Computed values

- SrCa5Sb4 in C2/m: r²SCAN+rVV10 rigidity modulus 15.2 GPa, elastic modulus 39.2 GPa, Poisson's ratio σ 0.29, calculated density 3.74 g cm⁻³, bulk modulus 26.0 GPa, universal elastic anisotropy (AU) 4.1